Simulation summary

- Sr2Ti2AsSbOF2 in I4mm, No. 107, (100) surface, 4.0 Å thick film: r2SCAN meta-GGA mean distance to the nearest neighbour 2.335 Å, distance between the film's outermost nuclei 5.208 Å, shortest distance between two atoms 2.063 Å
- Fe3Co3Cu4 in P3m1, No. 156, keeping the Fe3Co3Pd4 lattice: r2SCAN meta-GGA mean distance to the nearest neighbour 2.588 Å, mean distance from the Cu site to its 12 nearest neighbours 2.655 Å
- HfZrTi2N4 in R-3m, No. 166, (11-20) surface, 4.7 Å thick film: r2SCAN meta-GGA mean distance to the nearest neighbour 2.090 Å, distance between the film's outermost nuclei 3.051 Å, shortest distance between two atoms 2.045 Å
- TiRuSb2O8 in Amm2, No. 38, keeping the TiRuBi2O8 lattice: r2SCAN meta-GGA mean distance to the nearest neighbour 1.962 Å, mean distance from the Sb site to its 6 nearest neighbours 2.306 Å
- GaAlTe3 in Cc, No. 9, (010) surface, 18.9 Å thick film: HSE06 hybrid DFT mean distance to the nearest neighbour 2.584 Å, distance between the film's outermost nuclei 17.52 Å, shortest distance between two atoms 2.515 Å
- HfCoSi in Pnma, No. 62, under +1.8% shear between [001] and [100]: r2SCAN meta-GGA mean distance to the nearest neighbour 2.440 Å, shortest distance from Co to its first shell of neighbours 2.311 Å, longest distance from Co to its first shell of neighbours 2.461 Å
- half-Heusler YbPtSb, (110) surface, 11.5 Å thick film: r2SCAN meta-GGA mean distance to the nearest neighbour 2.759 Å, distance between the film's outermost nuclei 9.476 Å, shortest distance between two atoms 2.697 Å
- TlAlPAs in R3m, on the lattice of InAlPAs: r2SCAN meta-GGA mean distance to the nearest neighbour 2.458 Å, mean distance from the Tl site to its 4 nearest neighbours 2.563 Å